Calculated properties

We ran DFT-r2SCAN on Tl3In3WO12 (space group #146) and found that its volume of the conventional unit cell (hexagonal axes, 57 atoms) is 736.4 Å³.
We ran DFT-r2SCAN on CaMo2O4 (space group #141) and found that its volume of the conventional unit cell is 336.4 Å³, its number of formula units Z is 4 and its volume per atom is 12.01 Å³.